Simulation summary

K2CaZnF6 (#225) / PBEsol (remark: without LO-TO splitting) / maximum zone-center phonon frequency (no LO-TO splitting) 512 cm^-1
TaFePtPd (#119), (001)-plane biaxial strain: -2% / PBEsol (remark: without LO-TO splitting) / maximum zone-center phonon frequency (no LO-TO splitting) 188 cm^-1
ordered ZnS0.25Se0.5Te0.25 (#160) / SevenNet-l3i5 (machine-learned potential) (remark: doubtful: this method may have relaxed the cell to another structure than the given one; without LO-TO splitting) / maximum zone-center phonon frequency (no LO-TO splitting) 222 cm^-1
Ca2MgNBi (#123) / LDA (remark: without LO-TO splitting) / maximum zone-center phonon frequency (no LO-TO splitting) 434 cm^-1
Sr2Ni2Ru2Si3Ge (C2), +1.5% biaxial strain in the (001) plane / r²SCAN (remark: without LO-TO splitting) / maximum zone-center phonon frequency (no LO-TO splitting) 412 cm^-1
CsLiTeCl6 (P312), at 8 GPa / r2SCAN+D4 (remark: without LO-TO splitting) / maximum zone-center phonon frequency (no LO-TO splitting) 386 cm^-1
Ta7Pd (#200) / SevenNet-0 (machine-learned potential) (remark: without LO-TO splitting) / maximum zone-center phonon frequency (no LO-TO splitting) 187 cm^-1
Na2CdSiO4 (#121) / r²SCAN (remark: without LO-TO splitting) / maximum zone-center phonon frequency (no LO-TO splitting) 879 cm^-1
HgZn4Se4Te (Imm2) / PBEsol (remark: without LO-TO splitting) / maximum zone-center phonon frequency (no LO-TO splitting) 221 cm^-1
AgGeSbO5 (#15) / r²SCAN (remark: without LO-TO splitting) / maximum zone-center phonon frequency (no LO-TO splitting) 864 cm^-1
Cu2ZnSnTe2Se2 (#42) / r2SCAN+rVV10 (remark: without LO-TO splitting) / maximum zone-center phonon frequency (no LO-TO splitting) 211 cm^-1
Fe10CoPt (#2) / EAM (force field) (remark: without LO-TO splitting) / maximum zone-center phonon frequency (no LO-TO splitting) 326 cm^-1
ordered CaSn0.5Ge0.5N2 (#31) / r²SCAN (remark: without LO-TO splitting) / maximum zone-center phonon frequency (no LO-TO splitting) 761 cm^-1
NaBaSbS3 (#14) / r2SCAN+rVV10 (remark: without LO-TO splitting) / maximum zone-center phonon frequency (no LO-TO splitting) 353 cm^-1
Ca2Au2STeF2 (#99) / LDA (remark: without LO-TO splitting) / maximum zone-center phonon frequency (no LO-TO splitting) 323 cm^-1
Cu2SnS3 (Cc) / revPBE+D3 (remark: without LO-TO splitting) / maximum zone-center phonon frequency (no LO-TO splitting) 360 cm^-1